Computed values

formula  space group  method  states at the Fermi level [per eV per atom]
YPd3S4  Pm-3n  r²SCAN  0.42
LaPd3As2  C2/m  r²SCAN  0.41
LaSc2Al  P4/mmm  r²SCAN  0.73
Mg3ZrIr4  Im-3m  r²SCAN  0.28
La4Y3Mg  P4/mmm  r²SCAN  0.93
HfVGa  I4/mmm  r²SCAN  0.42
Ca5Sn2  Ibam  r²SCAN  0.054
La6Sn3N2  I4/mmm  r²SCAN  0.14
PaFeSi2  Pnma  r²SCAN  0.69
Mg2ZrRh4Sn  P4/mmm  r²SCAN  0.26
Sc2MgP2  P4/mbm  r²SCAN  0.11
Ca2Pd5Cu2Ge  P4/mbm  r²SCAN  0.34
NiCu5Zn2  P4/mmm  r²SCAN  0.37
α-SrSi2  -  r²SCAN  0.11
Sc2CoZn  Fm-3m  r²SCAN  0.53
CrCo5Pt6  Immm  r²SCAN  0.68
V7Fe6  R-3m  r²SCAN  0.85
La3Zn2Ge  P-3m1  r²SCAN  0.96
ErNiSi2  Cmcm  r²SCAN  0.33
Ca3Y3MnSe8  R-3m  r2SCAN+rVV10  0.20
SrRuSn2  P2_1/m  r²SCAN  0.49
MgIn3  Pm-3m  r²SCAN  0.32
La4IrPS2  P2/m  r2SCAN+rVV10  0.75
Hf3Ti2Sn  Cmmm  r²SCAN  0.54
TaCoP  P21/m  r²SCAN  0.61
ScMg4Pt15  P4/mmm  r²SCAN  0.87
NdPd2Si2  I4/mmm  r²SCAN  0.42
La3MgFe8  R3m  r²SCAN  0.75
CaZn12  I4/mmm  r²SCAN  0.23
Sr2YPt4Sn3  P-4m2  r²SCAN  0.42
YSc2Mg8  C2/m  r²SCAN  0.67
Ca3Rh2H  C2/c  r²SCAN  0.22